Calculated properties

## CuPt3O4 (Pmmm)
DFT-r2SCAN results
unit cell volume: 99.20 Å³
number of formula units Z: 1

## potassium disilicate (Cc)
DFT-r2SCAN results
unit cell volume: 1655 Å³
number of atoms in the cell: 108

## Sr6CGeO2 (Imm2)
MACE-MPA-0 (machine-learned potential) results
unit cell volume (20 atoms): 497.9 Å³
volume per atom: 24.89 Å³

## wurtzite beryllium telluride
PET-OMAD-S (machine-learned potential) results
unit cell volume (Z = 2): 88.51 Å³

## W2O2Cl5F (C2/m)
rVV10 results
unit cell volume (Z = 2): 450.4 Å³
volume per atom: 22.52 Å³

## BaMgFeH6 (F-43m)
optB88-vdW results
unit cell volume (36 atoms): 389.7 Å³

## CoTe (P63/mmc)
DFT-r2SCAN results
unit cell volume (Z = 2): 74.64 Å³

## SrCu2SiS4 (P-42c)
DFT-HSE06 results
unit cell volume (16 atoms): 345.1 Å³

## NaIH6 (R-3m)
DFT-r2SCAN results
unit cell volume (hexagonal axes, Z = 3): 450.5 Å³

## lithium chlorate (R-3)
rev-vdW-DF2 results
unit cell volume (hexagonal axes): 353.7 Å³
number of atoms in the cell: 30

## WPdSi2 (P4/mmm)
DFT-r2SCAN results
unit cell volume (4 atoms): 55.90 Å³

## MgHg2STe2 (Cm)
PET-OMAD-S (machine-learned potential) results
unit cell volume: 367.3 Å³
number of atoms in the cell: 12

## SrAg2Se2 (P-3m1)
optB88-vdW results
unit cell volume (Z = 1): 126.8 Å³

## Ti3FePd12 (P-6m2)
DFT-r2SCAN results
unit cell volume: 234.9 Å³
number of formula units Z: 1
volume per atom: 14.68 Å³

## CsGaH2 (P21/m)
DFT-PBEsol results
unit cell volume: 172.7 Å³
number of formula units Z: 2
volume per atom: 21.59 Å³

## FeCo5 (P4/mmm)
EAM (force field) results
unit cell volume (Z = 1): 67.37 Å³

## ordered Zr0.5Hf0.5Si (P21/m)
DFT-PBEsol results
unit cell volume: 135.8 Å³
number of atoms in the cell: 8

## K4Tl16U5O25 (Cm)
DFT-PBEsol results
unit cell volume (Z = 2): 1924 Å³

## In3Ga4N3As4 (R3m)
DFT-PBEsol results
unit cell volume (hexagonal axes): 820.2 Å³
number of atoms in the cell: 42

## TlCrF3 (Pm-3m)
DFT-PBEsol results
unit cell volume: 72.14 Å³
number of atoms in the cell: 5

## HfMnIn5 (P4/mmm)
DFT-r2SCAN results
unit cell volume (Z = 1): 155.1 Å³

## CeIr2Si2 (P4/nmm)
DFT-r2SCAN results
unit cell volume (10 atoms): 170.4 Å³

## alpha-magnesium sesquicarbide
DFT-PBEsol results
unit cell volume: 124.9 Å³
number of atoms in the cell: 10
volume per atom: 12.49 Å³

## SnGe3O8 (Immm)
rigid-ion Morse (force field) results
unit cell volume (24 atoms): 240.8 Å³